Simulation summary

According to DFT-r2SCAN, TcNaRbF$_6$ in #163 has a mean Bader charge (Rb) of 0.94 e, a mean Bader charge (Na) of 0.91 e, a mean Bader charge (Tc) of 2.41 e and a mean Bader charge (F) of -0.71 e.
At the DFT-r2SCAN level, the Sc$_6$Rb$_2$S$_9$(0001) surface in #162 shows a work function of 1.31 eV.
According to r2SCAN+rVV10, ZrHg$_3$S$_2$Cl$_6$ in #14 has a mean phonon frequency (Hg) of 71 cm-1, a mean phonon frequency (Zr) of 175 cm-1, a mean phonon frequency (S) of 283 cm-1 and a mean phonon frequency (Cl) of 156 cm-1.
At the r2SCAN+rVV10 with HSE06 band edges level, interstitial S (S$_{\mathrm{i}}$) in YPSe$_3$S in #2 (in the growth that favours it most) (remark: further charges may be stable) shows a formation energy with Fermi level at valence band top (charge +2) of 0.49 eV, a formation energy with Fermi level at valence band top (charge +1) of 0.73 eV, a formation energy with Fermi level at valence band top (charge 0) of 0.86 eV and a formation energy with Fermi level at valence band top (charge -2) of 5.83 eV.
According to r2SCAN+rVV10 shifted to the HSE06 gap, UBa$_2$K$_3$S$_6$ in #12 has a refractive index at 589 nm (perpendicular to the ab plane) of 2.08, a refractive index at 589 nm (along b) of 2.16 and a refractive index at 589 nm (along a) of 2.17.
At the PET-OMat-S+D3(BJ) (machine-learned potential) level, CdZnLa$_2$Cs$_2$Se$_6$ in #38 shows a bulk modulus of 22 GPa.
At the r2SCAN+rVV10 level, Ba$_6$AsN$_2$Br$_3$ in #12 shows a field gradient Vzz (As) of 3.77 ×10²¹ V/m², a field gradient's asymmetry (As) of 0.03, a quadrupole coupling size (As) of 28.3 MHz, a highest NQR line (As) of 14.2 MHz, a field gradient Vzz (N) of 0.46 ×10²¹ V/m² and a field gradient's asymmetry (N) of 0.10.
According to DFT-r2SCAN, CuRh$_5$La$_8$ in #82 has a field gradient Vzz (Cu) of -6.30 ×10²¹ V/m², a field gradient's asymmetry (Cu) of 0.00, a quadrupole coupling size (Cu) of 33.5 MHz and a highest NQR line (Cu) of 16.8 MHz.
According to DFT-r2SCAN, Bi$_6$HfO$_{16}$P$_2$ in #5 (remark: signs depend on the cell's orientation) has a second-harmonic coefficient (d22) of -1.57 pm/V, a second-harmonic coefficient (d23) of -0.87 pm/V, a second-harmonic coefficient (d16) of -0.23 pm/V and a second-harmonic coefficient (d14) of 0.02 pm/V.
According to r2SCAN+U, MnVP$_2$O$_8$ in #1 has an electron density of states mass of 16 m_e, an effective density of conduction states at 300 K of 1.5e+21 per cm³, a distance to the next conduction band of its spin of 0.03 eV, a hole density of states mass of 15 m_e, an effective density of valence states at 300 K of 1.5e+21 per cm³ and a distance to the next valence band of its spin of 0.20 eV.
At the DFT-r2SCAN level, YSc4S5 in Immm shows a volume of 18.4 Å³ per atom.
At the DFT-r2SCAN level, Nb$_2$LaO$_6$ in #12 shows a nearest neighbours (Nb–O) of 1.88 Å and a nearest neighbours (La–O) of 2.38 Å.
According to DFT-HSE06, Pb$_2$CdMgNa$_4$ in #187 has a calculated band gap with spin-orbit coupling of 0.00 eV.
At the r2SCAN+rVV10 with HSE06 band edges level, a N-for-S substitution (N$_{\mathrm{S}}$) in Ge$_3$SeS$_2$ in #11 (site 2e at 0.95 0.25 0.61, in the growth that favours it most) shows a formation energy with Fermi level in mid gap of 1.07 eV.
At the DFT-HSE06 level, SnIn$_2$STe$_2$ in #156 (on the lattice of In2GeSTe2) (remark: without LO-TO splitting) shows a highest zone-center phonon of 191 cm⁻¹.
At the DFT-r2SCAN level, Ir$_2$NiY$_2$ in #71 shows a plasma frequency of 3.32 eV, a rms Fermi velocity of 3.96 ×10⁵ m/s, a resistivity times mean free path of 19.1 ×10⁻¹⁶ Ω m², a lowest plasma frequency of 2.66 eV, a highest plasma frequency of 3.76 eV and a resistivity times mean free path along best axis of 15.8 ×10⁻¹⁶ Ω m².
According to r2SCAN+rVV10, P$\bar{3}$m1 HfSe$_2$ (0001)/C2/c LaNbO$_4$ (110) has a work of separation of 0.339 J/m², a shortest distance across of 2.90 Å and an interface dipole of 0.206 eV.
According to DFT-r2SCAN, La$_2$Cs$_2$TeSe$_3$ in #156 has a hole mass (harmonic mean over directions) of 0.784 m_e.
According to DFT-HSE06, PaHCl$_2$ in #194 has a calculated least direct gap of 0.22 eV.
At the DFT-r2SCAN level, the Bi$_3$O$_5$(010) surface in #2 (top layer Bi, then Bi, O and 2 O, from the bulk band edges) shows a surface electron affinity of 2.92 eV.
At the DFT-r2SCAN level, GaIrNiBa in #160 shows a states at the Fermi level per eV per atom of its element (Ba 5d) of 0.38, a states at the Fermi level per eV per atom of its element (Ni 3d) of 0.88, a states at the Fermi level per eV per atom of its element (Ir 5d) of 0.79, a states at the Fermi level per eV per atom of its element (Ga 4s) of 0.045 and a states at the Fermi level per eV per atom of its element (Ga 4p) of 0.34.
At the DFT-r2SCAN level, PtHf$_2$ in #139 shows a shear modulus of 66.1 GPa, a Young's modulus of 174 GPa, a Poisson ratio of 0.32, a density of 15.9 g/cm³, a hydrostatic bulk modulus of 158 GPa and a universal anisotropy index of 0.71.
According to DFT-r2SCAN, OsPrPO in #129 has a states at the Fermi level per eV per atom of its element (Pr 5d) of 0.058, a states at the Fermi level per eV per atom of its element (Os 5d) of 0.51, a states at the Fermi level per eV per atom of its element (P 3p) of 0.090 and a states at the Fermi level per eV per atom of its element (O 2p) of 0.014.
At the DFT-HSE06 level, Ca$_5$Sb$_3$O in #140 shows a calculated band gap with spin-orbit coupling of 0.00 eV.